{"formula": "Cu₉In₂Ge", "sg": "P4/mmm", "xc": "r2SCAN+SOC", "volume of the unit cell (12 atoms) [Å³]": 159.8}
{"formula": "LuOs3B2", "sg": "P6/mmm", "xc": "DFT-PBE", "volume of the unit cell (6 atoms) [Å³]": 79.86, "volume per atom [Å³]": 13.31}
{"formula": "Ti2CSe2", "sg": "I4/mmm", "xc": "rev-vdW-DF2", "volume of the unit cell (Z = 2) [Å³]": 193.5}
{"formula": "Sn3PS4F3", "sg": "R3", "xc": "DFT-r2SCAN", "volume of the unit cell (hexagonal axes) [Å³]": 855.7, "number of formula units Z": 3, "volume per atom [Å³]": 25.93}
{"formula": "Cd4HgSeTe4", "sg": "I4mm", "xc": "PET-OMAD-S (machine-learned potential)", "volume of the unit cell [Å³]": 523.3, "number of formula units Z": 2, "volume per atom [Å³]": 26.17}
{"formula": "CoPdB₂", "sg": "Pmc2₁", "xc": "SevenNet-l3i5 (machine-learned potential)", "volume of the unit cell [Å³]": 74.64, "number of atoms in the cell": 8}
{"formula": "Ti₄W", "sg": "I4/m", "xc": "HSEsol", "volume of the unit cell [Å³]": 165.5, "number of formula units Z": 2, "volume per atom [Å³]": 16.55}
{"formula": "Mg₄Se₃O", "sg": "Pm-3m", "xc": "DFT (LDA)", "volume of the unit cell (Z = 1) [Å³]": 139.1}
{"formula": "La₂Ni₂In", "sg": "Pbam", "xc": "DFT-r2SCAN", "volume of the unit cell (20 atoms) [Å³]": 457.4, "volume per atom [Å³]": 22.87}
{"formula": "TiSSe", "sg": "I212121", "xc": "DFT-PBEsol", "volume of the unit cell (Z = 4) [Å³]": 306.2}
{"formula": "2H-WSSe", "sg": "P6₃mc", "xc": "rev-vdW-DF2", "volume of the unit cell [Å³]": 113.5, "number of formula units Z": 2}
{"formula": "ordered In₀.₆Ga₀.₄P₀.₆Sb₀.₄", "sg": "R3m", "xc": "MACE-MPA-0 (machine-learned potential)", "volume of the unit cell (hexagonal axes, 30 atoms) [Å³]": 832.5, "volume per atom [Å³]": 27.75}
{"formula": "W3SiC", "sg": "Cmcm", "xc": "PET-OMAD-S (machine-learned potential)", "volume of the unit cell (Z = 4) [Å³]": 259.3}
{"formula": "TaCrC₂", "sg": "P4/mmm", "xc": "PET-OMat-S (machine-learned potential)", "volume of the unit cell (Z = 1) [Å³]": 41.10, "volume per atom [Å³]": 10.28}
{"formula": "FePdTeO₆", "sg": "P312", "xc": "r2SCAN+U", "volume of the unit cell [Å³]": 102.1, "number of formula units Z": 1, "volume per atom [Å³]": 11.35}
{"formula": "Pt₅Ag", "sg": "Pm", "xc": "DFT-PBEsol", "volume of the unit cell [Å³]": 91.64, "number of formula units Z": 1}
{"formula": "NbCo₂Ni", "sg": "P4/mmm", "xc": "DFT-r2SCAN", "volume of the unit cell [Å³]": 47.52, "number of formula units Z": 1}
{"formula": "IrAgCuGa", "sg": "F-43m", "xc": "DFT-PBEsol", "volume of the unit cell (16 atoms) [Å³]": 222.3}
{"formula": "La₂Zr₂O₇ (lanthanum zirconate)", "sg": "Fd-3m", "xc": "DFT-PBEsol", "volume of the unit cell (Z = 8) [Å³]": 1238, "volume per atom [Å³]": 14.07}
{"formula": "CrOCl₂", "sg": "Immm", "xc": "r2SCAN+U+rVV10", "volume of the unit cell [Å³]": 142.0, "number of formula units Z": 2}
{"formula": "Si₅C", "sg": "Imm2", "xc": "DFT-PBEsol", "volume of the unit cell (12 atoms) [Å³]": 194.3, "volume per atom [Å³]": 16.19}
{"formula": "K₂O (potassium oxide)", "sg": "Pnma", "xc": "DFT-r2SCAN", "volume of the unit cell (Z = 4) [Å³]": 237.4}
{"formula": "Hf4Pt2In5", "sg": "P2/m", "xc": "PET-OMAD-S (machine-learned potential)", "volume of the unit cell [Å³]": 225.7, "number of formula units Z": 1}
{"formula": "TiFeCoSn", "sg": "P4/nmm", "xc": "DFT-r2SCAN", "volume of the unit cell [Å³]": 112.9, "number of formula units Z": 2}
{"formula": "ScCuAsP", "sg": "P4/nmm", "xc": "r2SCAN+rVV10", "volume of the unit cell [Å³]": 126.4, "number of atoms in the cell": 8}
{"formula": "Y6C2PS3", "sg": "C2/m", "xc": "MACE-MPA-0 (machine-learned potential)", "volume of the unit cell [Å³]": 481.4, "number of atoms in the cell": 24}
{"formula": "Ti₂PbCN₂", "sg": "P3m1", "xc": "DFT-PBEsol", "volume of the unit cell [Å³]": 73.00, "number of atoms in the cell": 6}
{"formula": "ordered Al₀.₅Ga₀.₅H₃", "sg": "Imma", "xc": "revPBE+D3(BJ)", "volume of the unit cell (32 atoms) [Å³]": 380.2}
{"formula": "MgCdHgZnTe₄", "sg": "Pm", "xc": "DFT-r2SCAN", "volume of the unit cell [Å³]": 265.4, "number of formula units Z": 1, "volume per atom [Å³]": 33.17}
{"formula": "SnSbO₂I", "sg": "I4mm", "xc": "SevenNet-0 (machine-learned potential)", "volume of the unit cell (10 atoms) [Å³]": 223.7}
{"formula": "ordered LiInS₁.₅Se₀.₅", "sg": "C2", "xc": "DFT-PBEsol", "volume of the unit cell (16 atoms) [Å³]": 371.2}
{"formula": "CdHg₂S₃", "sg": "P3m1", "xc": "DFT-PBEsol", "volume of the unit cell [Å³]": 151.5, "number of atoms in the cell": 6}